Simulation summary

We ran MACE-MPA-0 (machine-learned potential) on Fe2PtNi9 (space group P4/mmm) and found that its volume of the unit cell (12 atoms) is 138.4 Å³. We ran DFT-PBE on DyMn₂Ge (space group No. 62) and found that its volume of the unit cell (16 atoms) is 281.4 Å³ and its volume per atom is 17.59 Å³. We ran DFT-r2SCAN on Yb₂OsH₆ (space group No. 225) and found that its conventional cell volume is 367.6 Å³ and its number of atoms in the cell is 36. When HoIr (space group No. 221) is calculated with MACE-MPA-0 (a learned potential that was trained on PBE), at its own relaxed structure and not DFT's, the volume of the unit cell is 39.76 Å³ and the number of formula units Z is 1. We ran DFT (LDA) on Ca₃F₂Br₄ (space group No. 139) and found that its volume of the unit cell (Z = 2) is 568.9 Å³. When Y₃Se₂ (space group No. 166) is calculated with r2SCAN+rVV10, the volume of the unit cell (hexagonal axes, Z = 3) is 393.6 Å³. We ran MACE-MPA-0 (machine-learned potential) on Al₂BiSbO₈ (space group No. 65) and found that its unit cell volume is 267.1 Å³, its number of formula units Z is 2 and its volume per atom is 11.13 Å³. We ran DFT-r2SCAN on YPt (space group No. 221) and found that its volume of the conventional unit cell (2 atoms) is 42.22 Å³. We ran DFT-PBEsol on Cs₃CoS₃ (space group No. 12) and found that its conventional cell volume is 899.1 Å³ and its number of atoms in the cell is 28. When Mo₂WAl (space group No. 123) is calculated with DFT-PBEsol, the unit cell volume (4 atoms) is 61.01 Å³ and the volume per atom is 15.25 Å³. When WZr₇N₈ (space group No. 164) is calculated with PET-OMat-S (machine-learned potential), the volume of the conventional unit cell (Z = 1) is 196.8 Å³. We ran GFN1-xTB (tight binding) on GaAl₃PAs₃ (space group No. 8) and found that its unit cell volume is 351.9 Å³ and its number of formula units Z is 2. When Sc₇Pt₂Te₂ (space group No. 44) is calculated with DFT-r2SCAN, the unit cell volume (22 atoms) is 494.3 Å³. We ran DFT-r2SCAN on ZrTi3B2 (space group Cm) and found that its volume of the unit cell is 168.2 Å³ and its number of formula units Z is 2. When CuFeScIrO₅ (space group No. 156) is calculated with DFT-r2SCAN, the unit cell volume is 105.4 Å³, the number of formula units Z is 1 and the volume per atom is 11.71 Å³. We ran optB88-vdW on Ca₃AsIBr₂ (space group No. 123) and found that its volume of the conventional unit cell (Z = 1) is 216.4 Å³. When CaLa₂SnO₆ (space group No. 148) is calculated with DFT-HSE06, the unit cell volume (hexagonal axes) is 436.8 Å³ and the number of atoms in the cell is 30. When Ba2SrGe2 (space group Pnma) is calculated with DFT-r2SCAN, the volume of the conventional unit cell (Z = 4) is 674.2 Å³. When MoCd₄ (space group No. 229) is calculated with DFT-PBEsol, the volume of the unit cell (Z = 2) is 257.8 Å³ and the volume per atom is 25.78 Å³. We ran SevenNet-0 (machine-learned potential) on Cr₂NiAu₃Pd₂ (space group No. 69) and found that its unit-cell volume is 502.6 Å³, its number of atoms in the cell is 32 and its volume per atom is 15.71 Å³. We ran MACE-MPA-0 (machine-learned potential) on Sr₂CaIn₂Sb₄ (space group No. 12) and found that its unit cell volume (18 atoms) is 589.6 Å³ and its volume per atom is 32.76 Å³. We ran DFT-r2SCAN on W5AuBi (space group P2/m) and found that its volume of the conventional unit cell is 1306 Å³ and its number of formula units Z is 10. We ran DFT-r2SCAN on CuPt-ordered In₂PAs and found that its conventional cell volume (hexagonal axes) is 325.1 Å³ and its number of formula units Z is 3. We ran DFT-PBEsol on Pb4HfNbTi2O12 (space group Amm2) and found that its unit cell volume is 524.6 Å³ and its number of atoms in the cell is 40.